- Ca2InBiAs (P21/m, monoclinic): r2SCAN+rVV10 avg. Im ε_inter for λ from 800 to 2500 nm 19
- Y3Ag4Ge2Si2 (Immm, orthorhombic): r2SCAN meta-GGA avg. Im ε_inter for λ from 800 to 2500 nm 18
- BeZnS2 (Pmc21, orthorhombic): DFT (PBEsol) lowest zone-centre optic mode frequency (negative when imaginary) 79.48 1/cm
- TaMoIr2 (I4/mmm, tetragonal): r2SCAN meta-GGA tantalum 5d density of states at the Fermi energy per eV per tantalum atom 0.63, molybdenum 4d density of states at the Fermi energy per eV per molybdenum atom 0.99, iridium 5d density of states at the Fermi energy per eV per iridium atom 0.42
- Sc2Pt3Sn (P-3m1), (10-10) surface, 4.0 Å film: r2SCAN+SOC (remark: doubtful) DOS within ~0.2 eV of E_F 0.587 states/eV per atom
- CdPtRh2O6 (Cmmm): r2SCAN meta-GGA shortest Pt–O bond length 1.96 angstrom, shortest Rh–O bond length 1.99 angstrom, shortest Cd–O bond length 2.31 angstrom
- KPaOS2 (P4/mmm, tetragonal): r2SCAN meta-GGA avg. Bader vol. (K) 21.2 Å^3, avg. Bader vol. (Pa) 17.8 Å^3, avg. Bader vol. (O) 16.4 Å^3, avg. Bader vol. (S) 32.4 Å^3
- Rb2CdO2 (Pbcn, orthorhombic), (001) face, 12.6 Å thick film: SG4 surface electron affinity 1.53 eV
- Na2CuMnO4 (P2/m, monoclinic): r2SCAN+U shifted to the HSE06 gap index of refraction at 589 nm along a principal axis tilted 8° from a 2.19, index of refraction at 589 nm almost perpendicular to the ab-plane 2.47, n (E ∥ b, λ = 589 nm) 2.93
- BaNiGa (P213): r2SCAN meta-GGA zz component of the Ba electric-field-gradient tensor in its principal axis system -2.49 ×10²¹ V/m², barium electric field gradient (EFG) asymmetry parameter 0.00, Ba quadrupolar coupling magnitude 14.2 MHz, highest pure quadrupole resonance frequency of barium 7.11 MHz, zz component of the Ni electric-field-gradient tensor in its principal axis system 3.43 ×10²¹ V/m², nickel electric field gradient (EFG) asymmetry parameter 0.00
- Ge3TeSe2 (Cmc21): r2SCAN+rVV10 shifted to the HSE06 gap theoretical optical absorption onset relative to E_g 1.07 eV, direct absorption onset at α = 10 μm⁻¹ 1.96 eV, ideal solar cell efficiency for a 0.5 μm thick absorber with direct absorption only 9.8 %
- CaZn2GaSi (I4mm, tetragonal), same cell size and shape as SrZn2GaSi: r2SCAN meta-GGA (remark: without LO-TO splitting) highest-frequency Γ mode without LO–TO splitting 328 1/cm